When SrSnTe₂ (strontium tin telluride) (space group P2₁/c, #14) is calculated with r²SCAN+rVV10, the conventional cell volume (Z = 4) is 569.0 Å³ and the volume per atom is 35.56 Å³.

We ran DFT (r2SCAN) on intermetallic Ca₂MgPd₂ (space group C2/m, #12) and found that its unit cell volume (Z = 2) is 226.4 Å³.

We ran DFT-LDA on WSn3S3Se5 (space group P3m1) and found that its volume of the conventional unit cell is 264.8 Å³ and its number of atoms in the cell is 12.

When SrAgSF (space group P4/nmm, #129) is calculated with hybrid DFT (HSE06), the cell volume V (Z = 2) is 152.1 Å³.

When AlVO₃ (aluminum vanadium oxide) (space group R-3, #148) is calculated with r²SCAN+U, the cell volume (hexagonal axes, Z = 6) is 280.2 Å³.

When Cu₅In₁₇Se₂₈ (copper indium selenide) (space group P1, #1) is calculated with r²SCAN+rVV10, the cell volume (Z = 1) is 1311 Å³ and the volume per atom is 26.22 Å³.

When Rb2Cu2Cl5 (space group Ima2) is calculated with r²SCAN+rVV10, the volume of the unit cell is 933.5 Å³ and the number of formula units Z is 4.

When intermetallic BaCdSn (space group Imm2, #44) is calculated with rev-vdW-DF2, the unit cell volume (Z = 4) is 398.1 Å³.

When TiSn₇O₁₆ (titanium tin oxide) (space group C2, #5) is calculated with hybrid DFT (HSE06), the conventional cell volume is 557.6 Å³, the number of formula units Z is 2 and the volume per atom is 11.62 Å³.

When BaRu2P2 (space group Fmmm) is calculated with r²SCAN+SOC, the unit cell volume (20 atoms) is 398.6 Å³ and the volume per atom is 19.93 Å³.

When half-Heusler YPdBi is calculated with MACE-MPA-0 (machine-learned potential), the unit cell volume is 305.0 Å³ and the number of atoms in the cell is 12.

We ran DFT (PBE) on Ti4N5 (space group C2/m) and found that its unit-cell volume (Z = 2) is 188.1 Å³.

When K3Mg4Se4Br3 (space group Pmc21) is calculated with r²SCANh, the unit cell volume (28 atoms) is 838.9 Å³.

We ran MACE-MPA-0+D3(BJ) (machine-learned potential) on Rb₃ReO₄ (rubidium rhenium oxide) (space group Imm2, #44) and found that its volume of the conventional unit cell is 354.9 Å³ and its number of formula units Z is 2.

We ran DFT (r2SCAN) on Ti₃CN (space group C2/m, #12) and found that its unit cell volume is 233.6 Å³ and its number of atoms in the cell is 20.

We ran DFT (PBEsol) on W₂FeB₂ (tungsten iron boride) (space group P4/mbm, #127) and found that its unit cell volume is 102.7 Å³, its number of formula units Z is 2 and its volume per atom is 10.27 Å³.

When CdSiO₃ (space group Imm2, #44) is calculated with DFT (r2SCAN), the volume of the conventional unit cell (20 atoms) is 194.9 Å³.

We ran DFT (PBEsol) on intermetallic NbAu₃ (space group P4/mmm, #123) and found that its cell volume is 67.95 Å³ and its number of atoms in the cell is 4.

When α-Al₄SiC₄ is calculated with hybrid DFT (HSE06), the unit cell volume (18 atoms) is 200.9 Å³.

When MgHg₃Se₃Te (space group P3m1, #156) is calculated with AM05, the unit cell volume is 243.1 Å³ and the number of formula units Z is 1.

We ran DFT (r2SCAN) on Cs₂ClI (space group P4/mmm, #123) and found that its cell volume is 208.6 Å³ and its number of formula units Z is 1.

When intermetallic Ti₂WAl₃ (space group R-3m, #166) is calculated with DFT (r2SCAN), the volume of the unit cell (hexagonal axes, 18 atoms) is 291.1 Å³.

We ran SevenNet-0 (machine-learned potential) on Mg3VIr4 (space group R-3m) and found that its volume of the unit cell (hexagonal axes) is 355.8 Å³ and its number of atoms in the cell is 24.

We ran DFT (r2SCAN) on intermetallic YScMg₇Sn (space group P4/mmm, #123) and found that its cell volume V is 475.4 Å³ and its number of formula units Z is 2.

When intermetallic Au₂ZnAl₂ (space group Pmmn, #59) is calculated with DFT (PBEsol), the volume of the unit cell is 170.3 Å³, the number of formula units Z is 2 and the volume per atom is 17.03 Å³.

We ran DFT (r2SCAN) on Hf₈Al₃GaN₄ (hafnium aluminum gallium nitride) (space group R-3m, #166) and found that its volume of the unit cell (hexagonal axes) is 745.2 Å³ and its number of formula units Z is 3.

When TlCu₄S₃ (thallium copper sulfide) (space group P4/mmm, #123) is calculated with DFT (r2SCAN), the volume of the unit cell (8 atoms) is 140.0 Å³.

We ran MACE-MPA-0 (machine-learned potential) on intermetallic TaW₂ (space group Fmmm, #69) and found that its volume of the conventional unit cell is 201.2 Å³, its number of atoms in the cell is 12 and its volume per atom is 16.77 Å³.

When FeB-type HfSi is calculated with DFT (PBE), the volume of the conventional unit cell (8 atoms) is 137.3 Å³.

We ran DFT (PBEsol) on Cd₃HgTe₄ (cadmium mercury telluride) (space group Cm, #8) and found that its unit cell volume is 551.8 Å³ and its number of formula units Z is 2.

We ran DFT (PBEsol) on intermetallic Pt₄Ag₃Sn (space group I4/mmm, #139) and found that its unit cell volume is 257.2 Å³ and its number of formula units Z is 2.

When LaScZn3 (space group Cmcm) is calculated with DFT (r2SCAN), the conventional cell volume (20 atoms) is 422.2 Å³.